Calculated properties

When TmBiO3 (R3c) is calculated with full matrix elements in PBEsol, on HSE06's bands, the μ_n computed using full matrix elements is 27 cm² V⁻¹ s⁻¹.
We ran full matrix elements in PBEsol, on HSE06's bands on ZnSiAsP (I212121) and found that its μ_n computed using full matrix elements is 350 cm² V⁻¹ s⁻¹.